First-principles data

Calculations on Ni2AlP (space group P21/c) with PBEsol+DMFT yield an electronic heat capacity coefficient γ of 3.184 mJ/(mol K²).